When CrP2O7 [P21/c] is calculated with r²SCAN+U, the saturation magnetic polarisation J$_{s}$ is 0.19 T and the lowest energy among non-FM spin configurations, referenced to FM is 5 meV per magnetic atom. We ran r2SCAN on SrEu2PdO5 [P4/mbm] and found that its saturation magnetic polarisation J$_{s}$ is 1.11 T. We ran r2SCAN on monoclinic Na$_{2}$AcOsO$_{6}$ [No. 14] and found that its saturation magnetic polarisation J$_{s}$ is 0.084 T and its spin polarization ratio at the Fermi level is 97 %. We ran r2SCAN on orthorhombic Co$_{5}$Ni$_{6}$Pd [No. 65] and found that its saturation magnetic polarisation J$_{s}$ is 1.25 T and its spin polarization ratio at the Fermi level is -61 %. When orthorhombic copper thiochromite (CuCr$_{2}$S$_{4}$) [No. 62] is calculated with r2SCAN, the saturation magnetic polarisation J$_{s}$ is 0.49 T and the spin polarization ratio at the Fermi level is 96 %. In experiments on CuCr2S4 (spinel, Fd-3m), the saturation moment per atom is 0.71 μB. We ran r2SCAN on NiMn2S4 [C2/m] and found that its saturation magnetic polarisation J$_{s}$ is 0.61 T and its spin polarization ratio at the Fermi level is 100 %. We ran r2SCAN on Y3ZnGa3 [C2/m] and found that its saturation magnetic polarisation J$_{s}$ is 0.049 T and its spin polarization ratio at the Fermi level is 29 %. We ran r2SCAN on MoPd12Sn3 [P4/mmm] and found that its saturation magnetic polarisation J$_{s}$ is 0.061 T and its spin polarization ratio at the Fermi level is 52 %.